Calculated properties

ordered Zr0.75Ti0.25C in Pm-3m was studied in MS2 (remark: doubtful: it includes the strain energy of another functional's geometry), where its ΔE_mix vs. Fm-3m ZrC and Fm-3m TiC equals 71.77 meV/atom.